- a-GeSbTe (atomic ratio Ge:Sb:Te = 32:8:60): r2SCAN+D3 (remark: a learned potential made the glass) energy of formation 0.029 eV/atom
- a-Si₂₆.₁Sc₈.₇O₆₅.₂: r2SCAN (remark: a learned potential made the glass) energy of formation -3.065 eV/atom
- amorphous Si53La29Al18 oxide: r2SCAN (remark: a learned potential made the glass) energy of formation -3.196 eV/atom
- a-GeAsSbSe (atomic ratio Ge:As:Sb:Se = 12:27:5:56): r2SCAN+D3 (remark: a learned potential made the glass) energy of formation -0.091 eV/atom
- a-GaGeSe (atomic ratio Ga:Ge:Se = 12:11:77): r2SCAN+D3 (remark: a learned potential made the glass) energy of formation -0.203 eV/atom
- a-GaSiTeSe (atomic ratio Ga:Si:Te:Se = 5:13:23:59): r2SCAN+D3 (remark: a learned potential made the glass) energy of formation -0.180 eV/atom
- a-Al₁₅.₉Mg₁₃.₄La₈.₈Si₃.₈O₅₈.₁: r2SCAN (remark: a learned potential made the glass) energy of formation -3.157 eV/atom
- a-GeAsTe (atomic ratio Ge:As:Te = 13:33:54): r2SCAN+D3 (remark: a learned potential made the glass) energy of formation 0.089 eV/atom
- a-Mg₂₂.₄Si₁₅.₅Ti₂.₉O₅₉.₂: r2SCAN (remark: a learned potential made the glass) energy of formation -2.946 eV/atom
- a-Si–Sr–Ti–O–N (21 at.% Si, 20.6 at.% Sr, 2.2 at.% Ti, 34.2 at.% O and 21.9 at.% N): r2SCAN (remark: a learned potential made the glass) energy of formation -2.370 eV/atom
- a-GeSe (atomic ratio Ge:Se = 16:84): r2SCAN+D3 (remark: a learned potential made the glass) energy of formation -0.047 eV/atom
- a-GaGeTe (atomic ratio Ga:Ge:Te = 7:28:65): r2SCAN+D3 (remark: a learned potential made the glass) energy of formation -0.008 eV/atom
- a-GaAsTeSe (atomic ratio Ga:As:Te:Se = 8:42:10.5:39.5): r2SCAN+D3 (remark: a learned potential made the glass) energy of formation -0.084 eV/atom
- a-Si–Y–Ta–O–N (22.7 at.% Si, 7.3 at.% Y, 4.9 at.% Ta, 57.9 at.% O and 7.2 at.% N): r2SCAN (remark: a learned potential made the glass) energy of formation -2.837 eV/atom